## Ca$_2$ThSi$_8$O$_{20}$ [No. 97]
r²SCAN results
C$_v$(50 K): 81 J/(mol K)
C$_v$(100 K): 198 J/(mol K)
C$_v$(200 K): 384 J/(mol K)
C$_v$(298 K): 499 J/(mol K)
C$_v$(600 K): 663 J/(mol K)
C$_v$(1000 K): 728 J/(mol K)

## LaYMn2Si2 [P4mm]
r²SCAN results
E$_{hull}$: 18 meV/atom
energy of cohesion: 4.60 eV/atom
N(E$_F$): 0.53 per eV per atom
γ$_{band}$: 7.56 mJ/(mol K²)
mass per unit volume: 5.25 g/cm3

## BaAlSn$_2$ [No. 63]
r²SCAN results
E$_{hull}$: 47 meV/atom
energy of cohesion: 3.51 eV/atom
N(E$_F$): 0.37 per eV per atom
γ$_{band}$: 3.48 mJ/(mol K²)
mass per unit volume: 5.46 g/cm3
spin-orbit-corrected formation energy per atom: -0.476 eV/atom

## CrMoSe4 [P-6m2]
r2SCAN+rVV10 results
C$_v$(50 K): 33.0 J/(mol K)
C$_v$(100 K): 82.8 J/(mol K)
C$_v$(200 K): 125.4 J/(mol K)
C$_v$(298 K): 138.0 J/(mol K)
C$_v$(600 K): 146.4 J/(mol K)
C$_v$(1000 K): 148.8 J/(mol K)

## Mg$_3$Ir$_5$Si$_2$ [No. 127]
r²SCAN results
E$_{hull}$: 75 meV/atom
energy of cohesion: 5.56 eV/atom
N(E$_F$): 0.29 per eV per atom
γ$_{band}$: 6.9 mJ/(mol K²)
mass per unit volume: 12.09 g/cm3
spin-orbit-corrected formation energy per atom: -0.526 eV/atom

## RbKZn$_2$BiAs [No. 156]
r2SCAN+rVV10 results
E$_{hull}$: 58 meV/atom
energy of cohesion: 2.21 eV/atom
N(E$_F$): 0.05 per eV per atom
γ$_{band}$: 0.66 mJ/(mol K²)
mass per unit volume: 4.91 g/cm3
spin-orbit-corrected formation energy per atom: -0.411 eV/atom

## TlFeBr$_3$ [No. 62]
r2SCAN+U+rVV10 results
phonon entropy at 50 K: 50.0 J/(mol K)
phonon entropy at 100 K: 110.5 J/(mol K)
phonon entropy at 200 K: 188.5 J/(mol K)
phonon entropy at 298 K: 236.5 J/(mol K)
phonon entropy at 600 K: 322.5 J/(mol K)
phonon entropy at 1000 K: 386.0 J/(mol K)

## K3GaO3 [C2/m]
r²SCAN results
phonon entropy at 50 K: 20.3 J/(mol K)
phonon entropy at 100 K: 66.5 J/(mol K)
phonon entropy at 200 K: 144.2 J/(mol K)
phonon entropy at 298 K: 200.9 J/(mol K)
phonon entropy at 600 K: 313.6 J/(mol K)
phonon entropy at 1000 K: 400.4 J/(mol K)